Computed values

crystal  space group  method  elastic shear modulus [GPa]  elastic modulus [GPa]  ν  volumetric mass density [g/cm^3]  incompressibility K [GPa]  elastic anisotropy index Aᵁ
Rh1 S6 Te2  C2/m, #12  r2SCAN+rVV10  14.7  38.5  0.31  4.49  27.2  3.4
Au3Cd  I4/mmm  r2SCAN  24.7  69.8  0.41  16.2  131  0.87
K1 P2 Sb1 Se6  P2₁, #4  r2SCAN+rVV10  9.7  24.8  0.28  4.21  18.3  1.4
Au1 Ba1  Pnma, #62  r2SCAN  12.8  34.1  0.33  8.29  33.4  0.83